Calculated properties

tetragonal thallium(I) hexachloroosmate(IV) [I4/mmm]
functional: r²SCAN+rVV10
Neel temperature: 51 K
mean field temperature: 71 K
Curie Weiss temperature: -108 K
magnon bandwidth: 23 meV
fastest magnon speed: 16 km/s
slowest magnon speed: 9.4 km/s

monoclinic AgZr(BO3)2 [C2/c]
functional: r2SCAN
Neel temperature: 29 K
mean field temperature: 101 K
Curie Weiss temperature: -97 K
magnon bandwidth: 53 meV
fastest magnon speed: 24 km/s
slowest magnon speed: 6.1 km/s

tetragonal ZrFeCoP2 [I-4m2]
functional: r2SCAN
Neel temperature: 280 K
mean field temperature: 366 K
Curie Weiss temperature: 70 K
magnon bandwidth: 390 meV

Li6CoV(CO3)2(PO4)2 [Pm]
functional: r²SCAN+U
Neel temperature: 3.8 K
mean field temperature: 15 K
Curie Weiss temperature: -15 K